DFT results

According to r2SCAN+rVV10, GeS(100) deposited on RbSmO2(10-11), lattice match 2 has an ideal work of separation (W_sep) of 0.488 J m⁻², a shortest interfacial contact distance of 1.81 angstrom and an interface dipole barrier of 2.72 eV.
According to r2SCAN+rVV10, Bi2Al4O9(010) deposited on Sb2Se3(100) has an ideal work of separation (W_sep) of 0.19 J m⁻², a shortest interfacial contact distance of 3.02 angstrom and an interface dipole barrier of -0.29 eV.
At the r2SCAN+rVV10 level, Cmcm SnSe(010) on Pnma SrHfO3(010) shows an ideal work of separation (W_sep) of 0.96 J m⁻², a shortest interfacial contact distance of 2.69 angstrom and an interface dipole barrier of 0.42 eV.
According to r2SCAN+rVV10, TiO2(112) (I41/amd) deposited on HfGeTe4(010) has an ideal work of separation (W_sep) of 0.20 J m⁻², a shortest interfacial contact distance of 3.05 angstrom and an interface dipole barrier of 0.76 eV.
At the r2SCAN+rVV10 level, the YF3(010) (β-YF3 type)/Zn(0001) interface (remark: this method failed a lab check: a work of adhesion's change between two substrates) shows a separation work of 0.31 J m⁻², a work of adhesion (capped at twice the metal surface energy) of 0.31 J m⁻² and an equilibrium wetting angle θeq of 117 °.
At the r2SCAN+rVV10 level, TiGa3(112) deposited on TiAl3(112) shows an ideal work of separation (W_sep) of 3.38 J m⁻², a shortest interfacial contact distance of 2.65 angstrom and a junction contact potential of -0.0881 eV.
At the r2SCAN+rVV10 level, Sr2Si(100) deposited on SnTe(100) shows an ideal work of separation (W_sep) of 0.97 J m⁻², a shortest interfacial contact distance of 2.66 angstrom and an interface dipole barrier of -1.59 eV.
According to r2SCAN+rVV10, TaSe3(10-1) deposited on cubic TaN(100) has an ideal work of separation (W_sep) of 0.91 J m⁻², a shortest interfacial contact distance of 2.54 angstrom and a junction contact potential of 2.08 eV.
According to r2SCAN+rVV10, SnO(001) deposited on Ba2SnO4(001) has an ideal work of separation (W_sep) of 0.28 J m⁻², a shortest interfacial contact distance of 3.64 angstrom and an interface dipole barrier of 0.42 eV.
According to r2SCAN+rVV10, SnF4(001) deposited on cubic CdS(110), lattice match 2 has an ideal work of separation (W_sep) of 0.338 J m⁻², a shortest interfacial contact distance of 2.43 angstrom and an interface dipole barrier of 0.572 eV.
According to r2SCAN+rVV10, Au(111) deposited on CdAs2O6(10-10) (remark: this method failed a lab check: work of separation) has an ideal work of separation (W_sep) of 0.515 J m⁻².
At the r2SCAN+rVV10 level, SiTe2(0001) deposited on Co2B(101) shows an ideal work of separation (W_sep) of 1.85 J m⁻², a shortest interfacial contact distance of 2.38 angstrom and a junction contact potential of 0.346 eV.